Within r2SCAN, Sc5SiO5 in C2/m is found to have a volumetric mass density of 3.50 g/cm3.
Within HSE06, Co$_2$F$_7$Tl$_3$ in C2, #5 is found to have a calculated band gap of 4.30 eV.
Within PET-OMat-S (machine-learned potential), a neutral Al antisite on the As site (next to 1 Al and 3 Ga) in Al$_2$AsGa$_2$N$_3$ in P1, #1 (32-atom cell, chemical potentials of the pure elements) is found to have an E$_f$ of 1.95 eV.
Ni2In-type calcium fluoride was studied in r2SCAN (remark: has imaginary modes), where its softest phonon mode frequency (negative if unstable) equals -194 1/cm, its phonon cutoff frequency equals 542 1/cm and its ω$_{LO}$,max at Γ equals 542 1/cm. As measured, CaF2 (fluorite, Fm-3m) has a zone-centre LO phonon of 473 cm⁻¹.
Within HSE06, holes in AgSe$_2$Tb in I4$_1$md, #109 is found to have a highest power factor normalised by the relaxation time at room temperature of 18 ×10¹⁰ W/(m K² s), a highest power factor normalised by the relaxation time at 600 K of 37 ×10¹⁰ W/(m K² s) and a highest power factor normalised by the relaxation time at 900 K of 54 ×10¹⁰ W/(m K² s).
Within r2SCAN, V2W2Mo3 in C2/m is found to have a heat of formation of -0.10 eV/atom.
Si$_2$SnTi$_5$ in I4/mcm, #140 was studied in r2SCAN, where its N_3d(E$_F$) of Ti in states/(eV·Ti atom) equals 1.05, its N_5s(E$_F$) of Sn in states/(eV·Sn atom) equals 0.008, its N_5p(E$_F$) of Sn in states/(eV·Sn atom) equals 0.14 and its N_3p(E$_F$) of Si in states/(eV·Si atom) equals 0.11.
Se replacing P (site 1 of 6) in AlInP$_2$ in Pm, #6 (1 of 12 replaced) was studied in HSE06 (remark: doubtful: it includes the strain energy of another functional's geometry), where its substitution energy equals 0.67 eV.